{"formula": "BaInGaF6", "sg": "P3m1, no. 156", "case": "Si on the Ga site (Si_{Ga}), at the chemical potential limit most favorable to the defect", "xc": "r²SCAN with HSE06 band edges", "charge-state +1 formation energy (EF at the VB maximum) [eV]": -1.30, "charge-state 0 formation energy (EF at the VB maximum) [eV]": 2.59, "charge-state -1 formation energy (EF at the VB maximum) [eV]": 6.59}
{"formula": "Sc2MnAuC", "sg": "P4/mmm, no. 123", "case": "at 2 gigapascals", "xc": "r2SCAN meta-GGA", "remark": "not the ground state; without LO-TO splitting", "ω_max(Γ) [cm-1]": 658}
{"formula": "TaNbAu10", "sg": "C2/m", "xc": "DFT (PBEsol)", "B0 [GPa]": 182}
{"formula": "BaSiP2", "sg": "I-42d, no. 122", "xc": "r2SCAN meta-GGA", "mass per unit volume [g/cm^3]": 3.82, "energy relative to competing phases [meV/atom]": 40, "cohesive energy Ec [eV per atom]": 4.21}
{"formula": "RhPd2Al2Bi", "sg": "P4/nmm, no. 129", "xc": "DFT (PBEsol)", "mass per unit volume [g/cm^3]": 9.52, "energy relative to competing phases [meV/atom]": 56, "DOS at EF [per eV per atom]": 0.25}
{"formula": "BiBr", "sg": "P-1", "case": "Ge substituting for Bi (site 3 of 4), 1 in 16", "xc": "MACE-MPA-0+D3(BJ) (machine-learned potential)", "substitution energy [eV]": 0.7}
{"formula": "Y6InSi2", "sg": "Immm, no. 71", "xc": "r2SCAN meta-GGA", "smallest silicon–silicon separation d_min [angstrom]": 2.39, "minimum yttrium–silicon bond distance d_min [angstrom]": 2.87, "minimum yttrium–indium bond distance d_min [angstrom]": 3.17}
{"formula": "Sr2CrPuO6", "sg": "P-1", "xc": "r²SCAN+U", "absolute value of the spin moment μS at the Cr site (SOC included) [μB]": 2.40, "absolute value of the spin moment μS at the Pu site (SOC included) [μB]": 2.60}
{"formula": "CsPbPO4", "sg": "Pnma, no. 62", "xc": "r2SCAN meta-GGA", "avg. Bader vol. (Cs) [Å^3]": 34.7, "avg. Bader vol. (Pb) [Å^3]": 23.7, "avg. Bader vol. (P) [Å^3]": 2.9, "avg. Bader vol. (O) [Å^3]": 16.7}
{"formula": "InSe/BiOBr van der Waals heterostructure", "xc": "r²SCAN+rVV10", "interlayer binding energy [meV/Å²]": 10.97, "interlayer distance d [angstrom]": 3.482, "interface dipole barrier [eV]": 0.045}
{"formula": "Pb2PaVO6", "sg": "P21/c, no. 14", "xc": "r²SCAN shifted to the HSE06 gap", "computed absorption onset energy minus bandgap [eV]": 0.19, "lowest photon energy with direct absorption coefficient α_dir ≥ 10 μm⁻¹ [eV]": 3.84, "linear absorption coefficient (direct transitions, 589 nm) [per μm]": 0.00, "ideal PCE at 0.5 μm absorber thickness (direct transitions only) [%]": 7.8}
{"formula": "Bi2InTe4", "sg": "R-3m, no. 166", "xc": "PBEsol + SOC", "plasma energy ħω_p along a [eV]": 3.5, "ħω_p,c [eV]": 3.9}